DFT results

At the r²SCAN with HSE06 band edges level, antimony substituting for tungsten (Sb_W) in delta-WO3 (Wyck. 2i, x/a = 0.25, y/b = 0.53, z/c = 0.72) shows a (1-/0) CTL above the VBM of 0.89 eV and a (1-/0) CTL below the CBM of 2.08 eV. At the r²SCAN+rVV10 level, trigonal BaSb2O6(11-20)/orthorhombic PbO(100) shows a W_sep of 0.40 J/m2, a minimum interfacial distance of 2.87 angstrom and an interface dipole potential step ΔV of 0.16 eV.